Computed values

[r2SCAN+rVV10] orthorhombic Rb2LiYSb2 in Ibam, no. 72: energy above the convex hull = 20 meV/atom, cohesive energy per atom = 3.07 eV/atom, density ρ = 3.85 g/cm^3, formation energy with SOC = -0.868 eV/atom
[r2SCAN+rVV10] monoclinic C12S2Cl10 in C2/c, no. 15: energy above the convex hull = 123 meV/atom, cohesive energy per atom = 4.71 eV/atom, density ρ = 2.19 g/cm^3
[r2SCAN+rVV10] monoclinic HgCd2S3 in Cc, no. 9: energy above the convex hull = 18 meV/atom, cohesive energy per atom = 2.69 eV/atom, density ρ = 5.72 g/cm^3, formation energy with SOC = -0.589 eV/atom
[r2SCAN+U] hexagonal Ba3NiSb2O9 in P63mc, no. 186: energy above the convex hull = 0.0 meV/atom, density ρ = 6.81 g/cm^3, formation energy with SOC = -2.338 eV/atom; vs measured: density 6.64 g/cm³ (hexagonal elpasolite)
[r2SCAN] Sr7NbSi2N9 in P21/m: energy above the convex hull = 0.0 meV/atom, cohesive energy per atom = 5.00 eV/atom, density ρ = 4.73 g/cm^3
[r2SCAN+rVV10] monoclinic NaSr2AlAs3 in C2/m, no. 12: energy above the convex hull = 0.0 meV/atom, cohesive energy per atom = 3.64 eV/atom, density ρ = 4.16 g/cm^3
[r2SCAN+rVV10] orthorhombic SrGdCuTeSe2 in Cmcm, no. 63: energy above the convex hull = 23 meV/atom, cohesive energy per atom = 4.68 eV/atom, density ρ = 6.11 g/cm^3, formation energy with SOC = -1.635 eV/atom
[r2SCAN+rVV10] Ca3GeBr8 in R-3m: energy above the convex hull = 5 meV/atom, cohesive energy per atom = 3.74 eV/atom, density ρ = 3.66 g/cm^3
[r2SCAN+rVV10] tetragonal Cs2HgSBr6 in I4/mmm, no. 139: energy above the convex hull = 42 meV/atom, cohesive energy per atom = 2.42 eV/atom, density ρ = 4.73 g/cm^3, formation energy with SOC = -0.995 eV/atom
[r2SCAN+rVV10] trigonal ordered Cs1.5K0.5WS4 in P-3m1, no. 164: energy above the convex hull = 43 meV/atom, cohesive energy per atom = 4.35 eV/atom, density ρ = 3.79 g/cm^3, formation energy with SOC = -1.148 eV/atom
[r2SCAN+rVV10] Pb9O4Br10 in P4/n: energy above the convex hull = 0.0 meV/atom, cohesive energy per atom = 3.54 eV/atom, density ρ = 7.25 g/cm^3, formation energy with SOC = -1.081 eV/atom
[r2SCAN] CsKRe2O8 in R-3m: energy above the convex hull = 25 meV/atom, cohesive energy per atom = 5.31 eV/atom, density ρ = 4.83 g/cm^3, formation energy with SOC = -2.019 eV/atom
[r2SCAN+rVV10] cubic Cs2MgSnBr6 in Fm-3m, no. 225: energy above the convex hull = 23 meV/atom, cohesive energy per atom = 3.18 eV/atom, density ρ = 4.28 g/cm^3, formation energy with SOC = -1.604 eV/atom
[r2SCAN] monoclinic Li2TmScSe4 in P2/m, no. 10 (remark: 4f levels left out): energy above the convex hull = 5 meV/atom, density ρ = 5.24 g/cm^3
[r2SCAN] orthorhombic NpIrSn in Amm2, no. 38: energy above the convex hull = 0.0 meV/atom, cohesive energy per atom = 5.67 eV/atom, density ρ = 14.04 g/cm^3, formation energy with SOC = -0.732 eV/atom
[r2SCAN] CaBiO3 in C2/c: energy above the convex hull = 39 meV/atom, cohesive energy per atom = 4.55 eV/atom, density ρ = 6.77 g/cm^3, formation energy with SOC = -1.880 eV/atom
[r2SCAN] SmTbCF2 in P3m1 (remark: 4f levels left out): energy above the convex hull = 3 meV/atom, density ρ = 7.75 g/cm^3
[r2SCAN+rVV10] HfGeSe4 in Cmc21: energy above the convex hull = 47 meV/atom, cohesive energy per atom = 4.47 eV/atom, density ρ = 6.46 g/cm^3, formation energy with SOC = -0.873 eV/atom
[r2SCAN+rVV10] monoclinic NaTl2InCl4 in P2/m, no. 10: energy above the convex hull = 76 meV/atom, cohesive energy per atom = 3.05 eV/atom, density ρ = 4.86 g/cm^3, formation energy with SOC = -1.284 eV/atom
[r2SCAN+rVV10] monoclinic Rb2Ce2NpS6 in C2/m, no. 12: energy above the convex hull = 28 meV/atom, cohesive energy per atom = 5.10 eV/atom, density ρ = 4.25 g/cm^3, formation energy with SOC = -2.034 eV/atom
[r2SCAN] tetragonal AgBiF4 in P4/mmm, no. 123: energy above the convex hull = 19 meV/atom, cohesive energy per atom = 3.56 eV/atom, density ρ = 7.16 g/cm^3, formation energy with SOC = -2.013 eV/atom
[r2SCAN+rVV10] BiAt in C2/m: energy above the convex hull = 13 meV/atom, density ρ = 8.25 g/cm^3, formation energy with SOC = -0.151 eV/atom, DOS(EF) (with SOC) = 0.016 per eV per atom
[r2SCAN+U] AgCu3F9 in P21: energy above the convex hull = 49 meV/atom, density ρ = 5.00 g/cm^3
[r2SCAN+rVV10] monoclinic K2CeBiS4 in P2/m, no. 10: energy above the convex hull = 1 meV/atom, cohesive energy per atom = 4.18 eV/atom, density ρ = 4.21 g/cm^3, formation energy with SOC = -1.505 eV/atom